{"compound": "rhombohedral MoTi4V2", "space_group": "R-3m", "method": "DFT-r2SCAN", "imaginary part of the dielectric constant due to interband transitions at 0.5 eV": 115, "imaginary part of the dielectric constant due to interband transitions at 0.75 eV": 72, "imaginary part of the dielectric constant due to interband transitions at 1 eV": 56, "imaginary part of the dielectric constant due to interband transitions at 1.25 eV": 42, "imaginary part of the dielectric constant due to interband transitions at 1.5 eV": 32, "imaginary part of the dielectric constant due to interband transitions at 2 eV": 19}
{"compound": "HfTi5C5", "space_group": "C2/m", "method": "DFT-r2SCAN", "imaginary part of the dielectric constant due to interband transitions at 3 eV": 13, "imaginary part of the dielectric constant due to interband transitions at 5 eV": 9.9}
{"compound": "orthorhombic Cu10HfY", "space_group": "Pmmm", "method": "DFT-r2SCAN", "imaginary part of the dielectric constant due to interband transitions at 3 eV": 9.7, "imaginary part of the dielectric constant due to interband transitions at 5 eV": 6.3}
{"compound": "orthorhombic CuMg3Rh2", "space_group": "Cmmm", "method": "DFT-r2SCAN", "imaginary part of the dielectric constant due to interband transitions at 3 eV": 9.1, "imaginary part of the dielectric constant due to interband transitions at 5 eV": 4.9}
{"compound": "monoclinic As2GeSc6Te3", "space_group": "C2/m", "method": "DFT-r2SCAN", "imaginary part of the dielectric constant due to interband transitions at 0.5 eV": 1.2, "imaginary part of the dielectric constant due to interband transitions at 0.75 eV": 1.1, "imaginary part of the dielectric constant due to interband transitions at 1 eV": 3.3, "imaginary part of the dielectric constant due to interband transitions at 1.25 eV": 9.0, "imaginary part of the dielectric constant due to interband transitions at 1.5 eV": 10, "imaginary part of the dielectric constant due to interband transitions at 2 eV": 11}
{"compound": "monoclinic As2MgNi3", "space_group": "C2/m", "method": "DFT-r2SCAN", "imaginary part of the dielectric constant due to interband transitions at 0.5 eV": 67, "imaginary part of the dielectric constant due to interband transitions at 0.75 eV": 50, "imaginary part of the dielectric constant due to interband transitions at 1 eV": 33, "imaginary part of the dielectric constant due to interband transitions at 1.25 eV": 28, "imaginary part of the dielectric constant due to interband transitions at 1.5 eV": 20, "imaginary part of the dielectric constant due to interband transitions at 2 eV": 16}
{"compound": "LaSn2Sb2", "space_group": "Cmcm", "method": "r2SCAN+rVV10", "imaginary part of the dielectric constant due to interband transitions at 0.5 eV": 90, "imaginary part of the dielectric constant due to interband transitions at 0.75 eV": 49, "imaginary part of the dielectric constant due to interband transitions at 1 eV": 33, "imaginary part of the dielectric constant due to interband transitions at 1.25 eV": 34, "imaginary part of the dielectric constant due to interband transitions at 1.5 eV": 32, "imaginary part of the dielectric constant due to interband transitions at 2 eV": 25}
{"compound": "Y2SiTe", "space_group": "R-3m", "method": "r2SCAN+rVV10", "imaginary part of the dielectric constant due to interband transitions at 0.5 eV": 11, "imaginary part of the dielectric constant due to interband transitions at 0.75 eV": 11, "imaginary part of the dielectric constant due to interband transitions at 1 eV": 13, "imaginary part of the dielectric constant due to interband transitions at 1.25 eV": 15, "imaginary part of the dielectric constant due to interband transitions at 1.5 eV": 14, "imaginary part of the dielectric constant due to interband transitions at 2 eV": 11}
{"compound": "tetragonal B2Mo2Sc", "space_group": "P4/mbm", "method": "DFT-r2SCAN", "imaginary part of the dielectric constant due to interband transitions at 0.5 eV": 32, "imaginary part of the dielectric constant due to interband transitions at 0.75 eV": 24, "imaginary part of the dielectric constant due to interband transitions at 1 eV": 21, "imaginary part of the dielectric constant due to interband transitions at 1.25 eV": 17, "imaginary part of the dielectric constant due to interband transitions at 1.5 eV": 20, "imaginary part of the dielectric constant due to interband transitions at 2 eV": 30}
{"compound": "AgAu", "space_group": "I41/amd", "method": "DFT-r2SCAN", "imaginary part of the dielectric constant due to interband transitions at 0.5 eV": 36, "imaginary part of the dielectric constant due to interband transitions at 0.75 eV": 23, "imaginary part of the dielectric constant due to interband transitions at 1 eV": 21, "imaginary part of the dielectric constant due to interband transitions at 1.25 eV": 8.0, "imaginary part of the dielectric constant due to interband transitions at 1.5 eV": 4.2, "imaginary part of the dielectric constant due to interband transitions at 2 eV": 1.7}
{"compound": "Ba2NiGa7", "space_group": "P-4m2", "method": "DFT-r2SCAN", "imaginary part of the dielectric constant due to interband transitions at 0.5 eV": 60, "imaginary part of the dielectric constant due to interband transitions at 0.75 eV": 48, "imaginary part of the dielectric constant due to interband transitions at 1 eV": 24, "imaginary part of the dielectric constant due to interband transitions at 1.25 eV": 21, "imaginary part of the dielectric constant due to interband transitions at 1.5 eV": 27, "imaginary part of the dielectric constant due to interband transitions at 2 eV": 21}
{"compound": "orthorhombic SiY2Zn3", "space_group": "Pmc2_1", "method": "DFT-r2SCAN", "imaginary part of the dielectric constant due to interband transitions at 3 eV": 11, "imaginary part of the dielectric constant due to interband transitions at 5 eV": 9.7}
{"compound": "Mg2RhSi2", "space_group": "C2/m", "method": "DFT-r2SCAN", "imaginary part of the dielectric constant due to interband transitions at 0.5 eV": 46, "imaginary part of the dielectric constant due to interband transitions at 0.75 eV": 37, "imaginary part of the dielectric constant due to interband transitions at 1 eV": 36, "imaginary part of the dielectric constant due to interband transitions at 1.25 eV": 24, "imaginary part of the dielectric constant due to interband transitions at 1.5 eV": 17, "imaginary part of the dielectric constant due to interband transitions at 2 eV": 15}
{"compound": "TiCoPtZn", "space_group": "F-43m", "method": "DFT-r2SCAN", "imaginary part of the dielectric constant due to interband transitions at 3 eV": 19, "imaginary part of the dielectric constant due to interband transitions at 5 eV": 9.2}
{"compound": "orthorhombic NaPbPd", "space_group": "Fmmm", "method": "DFT-r2SCAN", "imaginary part of the dielectric constant due to interband transitions at 3 eV": 9.2, "imaginary part of the dielectric constant due to interband transitions at 5 eV": 4.7}
{"compound": "orthorhombic CrFeRh2", "space_group": "Pmmm", "method": "DFT-r2SCAN", "imaginary part of the dielectric constant due to interband transitions at 3 eV": 25, "imaginary part of the dielectric constant due to interband transitions at 5 eV": 6.2}
{"compound": "orthorhombic BCuHf", "space_group": "Cmcm", "method": "DFT-r2SCAN", "imaginary part of the dielectric constant due to interband transitions at 3 eV": 18, "imaginary part of the dielectric constant due to interband transitions at 5 eV": 9.1}
{"compound": "trigonal In7Mg4Zn", "space_group": "P-3m1", "method": "DFT-r2SCAN", "imaginary part of the dielectric constant due to interband transitions at 3 eV": 5.9, "imaginary part of the dielectric constant due to interband transitions at 5 eV": 1.1}
{"compound": "MnFe2", "space_group": "I4/mmm", "method": "DFT-r2SCAN", "imaginary part of the dielectric constant due to interband transitions at 3 eV": 16, "imaginary part of the dielectric constant due to interband transitions at 5 eV": 7.4}
{"compound": "monoclinic BaZn2", "space_group": "C2/m", "method": "DFT-r2SCAN", "imaginary part of the dielectric constant due to interband transitions at 0.5 eV": 66, "imaginary part of the dielectric constant due to interband transitions at 0.75 eV": 53, "imaginary part of the dielectric constant due to interband transitions at 1 eV": 35, "imaginary part of the dielectric constant due to interband transitions at 1.25 eV": 25, "imaginary part of the dielectric constant due to interband transitions at 1.5 eV": 20, "imaginary part of the dielectric constant due to interband transitions at 2 eV": 13}
{"compound": "orthorhombic Ag2MgPd3", "space_group": "Cmmm", "method": "DFT-r2SCAN", "imaginary part of the dielectric constant due to interband transitions at 3 eV": 8.6, "imaginary part of the dielectric constant due to interband transitions at 5 eV": 4.3}
{"compound": "monoclinic Al3LaMg9", "space_group": "C2/m", "method": "DFT-r2SCAN", "imaginary part of the dielectric constant due to interband transitions at 3 eV": 9.1, "imaginary part of the dielectric constant due to interband transitions at 5 eV": 2.2}
{"compound": "tetragonal Co2IrRu", "space_group": "I-4m2", "method": "DFT-r2SCAN", "imaginary part of the dielectric constant due to interband transitions at 3 eV": 21, "imaginary part of the dielectric constant due to interband transitions at 5 eV": 6.9}
{"compound": "ZrTa4Mn5", "space_group": "P4/mmm", "method": "DFT-r2SCAN", "imaginary part of the dielectric constant due to interband transitions at 0.5 eV": 26, "imaginary part of the dielectric constant due to interband transitions at 0.75 eV": 14, "imaginary part of the dielectric constant due to interband transitions at 1 eV": 13, "imaginary part of the dielectric constant due to interband transitions at 1.25 eV": 14, "imaginary part of the dielectric constant due to interband transitions at 1.5 eV": 23, "imaginary part of the dielectric constant due to interband transitions at 2 eV": 34}